Calculated properties

| formula | space group | system | method | remark | number of unpaired electrons (q = +2) | number of unpaired electrons (q = +1) | number of unpaired electrons (q = 0) | number of unpaired electrons (q = -2) | number of unpaired electrons (q = -4) |
|---|---|---|---|---|---|---|---|---|---|
| monoclinic BaSi7N10 | Pc, no. 7 | Si self-interstitial (Si_i) | r2SCAN with HSE06 band edges | further charges may be stable | 0.00 | 1 | 0.00 | 0.00 | 0.00 |